trilithium niobate (Pmn2<sub>1</sub>); r2SCAN; unit cell volume (16 atoms) 178.4 Å³; volume per atom 11.15 Å³
Cd<sub>8</sub>CrHg<sub>3</sub>Te<sub>12</sub> (P1); r²SCANh; unit cell volume (24 atoms) 833.0 Å³; volume per atom 34.71 Å³
LaTiVO6 (P4mm); r2SCAN; unit cell volume (9 atoms) 111.5 Å³
diindium selenide (P-3m1); r²SCAN+rVV10; cell volume (3 atoms) 79.98 Å³
Au<sub>4</sub>RuSc<sub>5</sub> (P4/mmm); r2SCAN; unit cell volume 187.3 Å³; number of atoms in the cell 10; volume per atom 18.73 Å³
AsAu<sub>3</sub>Ca<sub>2</sub> (Cmce); r2SCAN; unit cell volume (Z = 8) 1056 Å³
GeNi<sub>2</sub>Si<sub>3</sub>V<sub>2</sub> (P4mm); r2SCAN; volume of the conventional unit cell 97.28 Å³; number of atoms in the cell 8
CdSnAs2 (R-3m); revTPSS; unit cell volume (hexagonal axes, 12 atoms) 269.5 Å³